First-principles data

We ran DFT-r2SCAN on the chromium titanium sulfide CrTi6S12 (C2/m) and found that its states at the Fermi level is 0.36 per eV per atom. When the Ba-In-Bi compound BaIn3Bi4 (C2/m) is calculated with r2SCAN+rVV10, the states at the Fermi level is 0.41 per eV per atom. When Ce3B2N4 (Immm) is calculated with DFT-r2SCAN, the states at the Fermi level is 0.63 per eV per atom. We ran DFT-r2SCAN on Ga3Al (Imm2) and found that its states at the Fermi level is 0.38 per eV per atom. When LaIn (Cmcm) is calculated with DFT-r2SCAN, the states at the Fermi level is 0.86 per eV per atom. We ran r2SCAN+rVV10 on the Rb-In-Bi compound Rb3In2Bi3 (Cmcm) and found that its states at the Fermi level is 0.059 per eV per atom. We ran DFT-r2SCAN on the calcium cobalt rhodium arsenide CaCo3Rh3As4 (P-6m2) and found that its states at the Fermi level is 0.41 per eV per atom. When the Y-Zr-Rh compound YZrRh2 (P4/mmm) is calculated with DFT-r2SCAN, the states at the Fermi level is 0.69 per eV per atom. When the Ca-La-Pd compound Ca4LaPd5 (P4/mmm) is calculated with DFT-r2SCAN, the states at the Fermi level is 0.32 per eV per atom. We ran DFT-r2SCAN on the Sr-Pt-In compound Sr3PtIn (C2/m) and found that its states at the Fermi level is 0.52 per eV per atom. When the La-Ni-Ag compound La4Ni3Ag (Pmm2) is calculated with DFT-r2SCAN, the states at the Fermi level is 0.82 per eV per atom. We ran r2SCAN+rVV10 on SnBi2Se (P21/m) and found that its states at the Fermi level is 0.20 per eV per atom. We ran DFT-r2SCAN on ordered Sc3Ga1.5Al0.5 (P21/m) and found that its states at the Fermi level is 0.62 per eV per atom. We ran DFT-r2SCAN on the titanium phosphide Ti3P (I-4) and found that its states at the Fermi level is 0.62 per eV per atom. We ran DFT-r2SCAN on the Sr-Zn-In-Sn compound SrZn2InSn (I4mm) and found that its states at the Fermi level is 0.23 per eV per atom. We ran DFT-r2SCAN on the Sr-La-Al compound SrLa5Al3 (P63/mcm) and found that its states at the Fermi level is 0.95 per eV per atom. When the strontium ruthenium boride Sr2Ru5B4 (Fmmm) is calculated with DFT-r2SCAN, the states at the Fermi level is 0.55 per eV per atom. We ran DFT-r2SCAN on Nb9Pt4Ga (I4/mcm) and found that its states at the Fermi level is 0.73 per eV per atom. When the barium yttrium cobalt oxide BaYCo2O5 (P1) is calculated with r2SCAN+U, the states at the Fermi level is 0.066 per eV per atom. We ran DFT-r2SCAN on the Y-Mg-Cu compound YMg3Cu3 (P63/m) and found that its states at the Fermi level is 0.44 per eV per atom. When La6Si2SbTe3 (C2/m) is calculated with r2SCAN+rVV10, the states at the Fermi level is 0.24 per eV per atom. We ran DFT-r2SCAN on Y3RuGe3 (C2/m) and found that its states at the Fermi level is 0.42 per eV per atom. When the yttrium copper germanide Y3Cu2Ge3 (Cmcm) is calculated with DFT-r2SCAN, the states at the Fermi level is 0.36 per eV per atom. When the magnesium rhodium arsenide Mg3Rh4As (I4/mmm) is calculated with DFT-r2SCAN, the states at the Fermi level is 0.20 per eV per atom. We ran DFT-r2SCAN on the Pt-Cu-Au compound PtCu2Au (P4/mmm) and found that its states at the Fermi level is 0.32 per eV per atom. We ran DFT-r2SCAN on the strontium nickel silicide Sr3Ni3Si7 (Amm2) and found that its states at the Fermi level is 0.34 per eV per atom. We ran r2SCAN+rVV10 on the Sr-Pt-Bi compound Sr2Pt2Bi3 (C2/m) and found that its states at the Fermi level is 0.56 per eV per atom. We ran DFT-r2SCAN on Y4IrAu3 (P4/mmm) and found that its states at the Fermi level is 0.59 per eV per atom. When the lanthanum nickel silicide La2Ni3Si6 (Cmmm) is calculated with DFT-r2SCAN, the states at the Fermi level is 0.27 per eV per atom. When the Ta-Ni-Ir compound TaNi2Ir (Cmcm) is calculated with DFT-r2SCAN, the states at the Fermi level is 0.28 per eV per atom. When the silver chromium oxide AgCrO4 (Cmcm) is calculated with DFT-r2SCAN, the states at the Fermi level is 0.069 per eV per atom. We ran DFT-r2SCAN on Fe2NiCu (P4mm) and found that its states at the Fermi level is 0.67 per eV per atom.